First-principles data

Task: estimate the optB88-vdW result for CaV$_{2}$Se$_{4}$ in Pnma.
Answer: spin polarisation in the vicinity of the Fermi level 99.24 % and largest single-site spin moment (m$_{max}$) 2.173 μ_B

Task: estimate the GGA-PBEsol result for Pr$_{2}$BiO$_{2}$ (101) in I4/mmm (3.8-Å-thick slab) (remark: doubtful).
Answer: spin polarisation in the vicinity of the Fermi level 96.10 %

Q: What does r2SCAN+rVV10 give for trilayer nickelate La438?
A: The spin polarisation in the vicinity of the Fermi level is -31.34 % and the largest single-site spin moment (m$_{max}$) is 0.741 μ_B.

Q: What does WC give for CsIrF$_{6}$ in R$\bar{3}$m?
A: The spin polarisation in the vicinity of the Fermi level is -100 % and the largest single-site spin moment (m$_{max}$) is 0.866 μ_B.

Q: What does GGA-PBEsol give for Lu$_{2}$Fe$_{2}$O$_{3}$Se$_{2}$ in I4/mmm?
A: The spin polarisation in the vicinity of the Fermi level is -47.05 % and the largest single-site spin moment (m$_{max}$) is 2.475 μ_B.

Q: What does r²SCAN give for Fe$_{3}$Al$_{2}$ in Fdd2?
A: The spin polarisation in the vicinity of the Fermi level is -52.05 % and the largest single-site spin moment (m$_{max}$) is 2.503 μ_B.

Q: What does WC give for V2GeO6 in C2/m (spins ferromagnetic)?
A: The spin polarisation in the vicinity of the Fermi level is 93.16 % and the largest single-site spin moment (m$_{max}$) is 0.820 μ_B.

Task: estimate the BEEF-vdW result for Mo$_{3}$Fe in Pm$\bar{3}$n (remark: doubtful).
Answer: spin polarisation in the vicinity of the Fermi level 19.94 %